Compound, Symmetry, Functional, Mean plasma frequency [eV]
Y2FeAl8, P4/mmm, "r2SCAN, from the Fermi surface", 3.30
α-Ta2C, P-3m1, "r2SCAN, from the Fermi surface", 3.87
CsTa3Te3, P21/m, "r2SCAN, from the Fermi surface", 2.01
ZrMoAl, Imma, "r2SCAN, from the Fermi surface", 4.23